Rb3Ba2PaTe6 [C2/m] by r²SCAN+rVV10 → mean Bader basin volume (Rb) 31.1 Å³, mean Bader basin volume (Ba) 29.7 Å³, mean Bader basin volume (Pa) 22.6 Å³, mean Bader basin volume (Te) 55.5 Å³
LaAlTe3 [C2/m] by r²SCAN+rVV10 → mean Bader basin volume (La) 24.2 Å³, mean Bader basin volume (Al) 8.5 Å³, mean Bader basin volume (Te) 43.7 Å³
TaMoGaC [P-3m1] by r2SCAN → mean Bader basin volume (Ta) 13.7 Å³, mean Bader basin volume (Mo) 13.8 Å³, mean Bader basin volume (Ga) 17.3 Å³, mean Bader basin volume (C) 10.1 Å³
Na2CoF4 [Pbam] by r²SCAN+U → mean Bader basin volume (Na) 8.0 Å³, mean Bader basin volume (Co) 9.4 Å³, mean Bader basin volume (F) 14.6 Å³
Zr4PdAg [P4/mmm] by r2SCAN → mean Bader basin volume (Zr) 18.5 Å³, mean Bader basin volume (Pd) 23.3 Å³, mean Bader basin volume (Ag) 24.1 Å³
ScAg2In [P63/mmc] by r2SCAN → mean Bader basin volume (Sc) 12.7 Å³, mean Bader basin volume (Ag) 22.7 Å³, mean Bader basin volume (In) 22.8 Å³
MgPt6Zn8 [R-3] by r2SCAN → mean Bader basin volume (Mg) 5.4 Å³, mean Bader basin volume (Pt) 22.2 Å³, mean Bader basin volume (Zn) 13.1 Å³
Ag2Zn9Al [P4/mmm] by r2SCAN → mean Bader basin volume (Ag) 17.8 Å³, mean Bader basin volume (Zn) 14.5 Å³, mean Bader basin volume (Al) 12.0 Å³
LiCeOSe [P4/nmm] by r2SCAN → mean Bader basin volume (Li) 3.5 Å³, mean Bader basin volume (Ce) 19.3 Å³, mean Bader basin volume (O) 13.0 Å³, mean Bader basin volume (Se) 38.2 Å³
Ba2S3 [I41md] by r²SCAN+rVV10 → mean Bader basin volume (Ba) 26.1 Å³, mean Bader basin volume (S) 30.0 Å³
Sr4NiRuO8 [Cmmm] by r²SCAN+U → mean Bader basin volume (Sr) 16.2 Å³, mean Bader basin volume (Ni) 7.3 Å³, mean Bader basin volume (Ru) 9.4 Å³, mean Bader basin volume (O) 13.3 Å³
CaBi2Se4 [R-3m] by r²SCAN+rVV10 → mean Bader basin volume (Ca) 13.8 Å³, mean Bader basin volume (Bi) 24.2 Å³, mean Bader basin volume (Se) 34.0 Å³
Na3NpF8 [I4/mmm] by r²SCAN+U → mean Bader basin volume (Na) 8.0 Å³, mean Bader basin volume (Np) 14.1 Å³, mean Bader basin volume (F) 14.6 Å³
Sr4SbSe2 [Cmcm] by r²SCAN+rVV10 → mean Bader basin volume (Sr) 22.4 Å³, mean Bader basin volume (Sb) 61.1 Å³, mean Bader basin volume (Se) 42.5 Å³
Sr7Ge3 [P63mc] by r2SCAN → mean Bader basin volume (Sr) 27.4 Å³, mean Bader basin volume (Ge) 58.9 Å³
NaCd2MoF8 [Cmmm] by r²SCAN+U → mean Bader basin volume (Na) 8.3 Å³, mean Bader basin volume (Cd) 14.7 Å³, mean Bader basin volume (Mo) 13.0 Å³, mean Bader basin volume (F) 15.7 Å³